DFT results

Calculations on monoclinic Li4NiPtO6 in C2 with r2SCAN+U yield an E_above_hull of 0.0 meV atom⁻¹, a density of 6.11 g/cm³ and a formation energy with SOC of -1.599 eV atom⁻¹.

Calculations on electrons in Ca3PN in Pm-3m with HSE06 + SOC yield a thermopower at 900 K for a doping level of 1e+18 cm⁻³ of -586 uV/K, a thermopower at 900 K for a doping level of 1e+19 cm⁻³ of -389 uV/K, a thermopower at 900 K for a doping level of 1e+20 cm⁻³ of -202 uV/K and a thermopower at 900 K for a doping level of 1e+21 cm⁻³ of -70 uV/K.

With r2SCAN, we obtain for CePtAl in Pnma a DOS at E_F of 0.93 per eV per atom.

With r2SCAN, we obtain for triclinic scandium zirconate (Sc4Zr3O12) in P-1 an E_f of -3.78 eV atom⁻¹.

With HSE06, we obtain for the silicon-hydrogen pair (Si_Al–H_i) in rhombohedral lanthanum aluminum oxide (remark: Si_Al–H_i(+2) is lower with its parts further apart) a M_tot (q = +2) of 0 μ_B.

With MACE-MPA-0 (machine-learned potential), we obtain for hexagonal La2AgCd3 in P-6m2 (external pressure of 1.5 GPa) (remark: without LO-TO splitting) a highest-frequency Γ mode without LO–TO splitting of 128 cm⁻¹.

Calculations on interstitial Sb in Ba4TiSb4 in P42/nmc with r2SCAN+rVV10 with HSE06 band edges (remark: further charges may be stable) yield a (-1/0) acceptor level above the valence band of 0.80 eV and a (-1/0) acceptor level below the conduction band of 0.29 eV.

Calculations on orthorhombic Gd2Co2Al in Immm with PBEsol yield an ω_p for majority-spin electrons of 2.1 eV, a N(E_F) for majority spin of 0.41 per eV per atom, an electron-phonon coupling strength in the majority-spin channel of 0.64, a λ_tr (majority spin) of 0.59, a minority-spin plasma energy of 2.1 eV and a minority-spin electronic density of states N_↓(E_F) of 0.37 per eV per atom.

Calculations on cubic cadmium(II) telluride (under biaxial strain of +2% in the (111) plane) with r2SCAN yield a calculated bandgap of 0.97 eV. Experimentally, unstrained CdTe (F-43m) has a band gap of 1.5 eV (bulk).

With r2SCAN + SOC, we obtain for tetragonal Nb2WCo9 in P4/mmm a m_orb(Nb) for M ∥ c of -0.004 μ_B.

With HISS, we obtain for monoclinic B5P2AsSb2 in C2 a calculated smallest direct gap of 2.759 eV and a m_h* (harmonic average over directions) of 0.293 m₀.

With r2SCAN, we obtain for Mg2TiIr5B2 in P4/mbm a DOS at E_F of 0.21 per eV per atom.

Calculations on interstitial hydrogen (H_i) in trigonal ordered Cd0.5Zn0.5Se in P3m1 with HSE06 yield a (-1/+1) transition level above the valence band of 1.58 eV and a (-1/+1) transition level below the conduction band of 0.18 eV.

Calculations on BaNdCuO2(BO3) in P4bm with r2SCAN+U yield a Cu quadrupolar coupling constant C_Q (absolute value) of 54.3 MHz, a Cu NQR frequency ν_NQR (highest line) of 27.2 MHz, a main component V_zz of the EFG tensor at B of 2.76 ×10²¹ V/m², a quadrupole asymmetry parameter for boron of 0.04, a B quadrupolar coupling constant C_Q (absolute value) of 2.71 MHz and a B NQR frequency ν_NQR (highest line) of 1.36 MHz.

Calculations on amorphous B2O3–SiO2 (36.1 mol% B2O3, 63.9 mol% SiO2) with r2SCAN+rVV10 (remark: a learned potential made the glass) yield an average Z*(B) of 2.18 e, an average Z*(O) of -1.55 e and an average Z*(Si) of 3.25 e.

Calculations on rhombohedral Nd4Si3S12 in R3c with r2SCAN yield a one-dimensional rms displacement of Nd atoms at 0 K of 0.040 Å, a one-dimensional rms displacement of Si atoms at 0 K of 0.048 Å and a one-dimensional rms displacement of S atoms at 0 K of 0.054 Å.

With r2SCAN+rVV10, we obtain for triclinic C10H10Br6N2O2U in P-1 an elastic tensor component C24 of -5.8 GPa, an elastic tensor component C25 of 1.8 GPa, an elastic tensor component C26 of -3.0 GPa, an elastic tensor component C34 of -2.7 GPa, an elastic tensor component C35 of -0.6 GPa and an elastic tensor component C36 of -2.3 GPa.

Calculations on monoclinic Cs(UO2)2(C2O4)2(OH)·H2O in P21/m with r2SCAN yield a calculated minimum direct band gap of 2.49 eV and a calculated band-gap energy (incl. SOC) of 2.20 eV.

Calculations on tetragonal thulium oxide iodide (TmOI) in P4/nmm with r2SCAN+rVV10 yield an average atomic basin volume of thulium from Bader analysis of 13.6 Å³, an average atomic basin volume of oxygen from Bader analysis of 12.0 Å³ and an average atomic basin volume of iodine from Bader analysis of 42.3 Å³.

With anisotropic Eliashberg theory in r2SCAN, we obtain for monoclinic Y4NiS3 in P2/c a superconducting transition temperature from anisotropic Eliashberg theory in r2SCAN, including any correction for spin-orbit coupling of 0.0 K.

Calculations on MgBe2P2 in P-3m1 with r2SCAN yield an electron Fröhlich parameter α_e of 0.529, a polaronic binding energy of a conduction electron of 27 meV, an electron-polaron mass m_pol of 0.36 m₀, a valence-band Fröhlich constant of 0.711, a binding energy of the hole polaron of 36 meV and a m_pol (holes) of 0.75 m₀.

With r2SCAN+rVV10 with HSE06 band edges, we obtain for N on S's site in ZrS2 in R-3m (site 6c at 0 0 0.21, in the growth that favours it most) a defect formation energy at the valence band maximum (q = +1) of 2.11 eV, a defect formation energy at the valence band maximum (q = 0) of 2.11 eV and a defect formation energy at the valence band maximum (q = -1) of 2.13 eV.

Calculations on Ag3TaTe4 in P-43m with r2SCAN+rVV10 yield a shear modulus μ of 10.5 GPa, a modulus of elasticity of 27.3 GPa, a lateral contraction ratio ν of 0.30, a density of 6.57 g/cm³, a bulk modulus of elasticity of 22.5 GPa and a universal anisotropy of 0.43.

Calculations on orthorhombic Rb5As2I2 in Cmce with r2SCAN+rVV10 yield a Fermi-level density of states g(E_F) in the presence of SOC of 0.60 per eV per atom.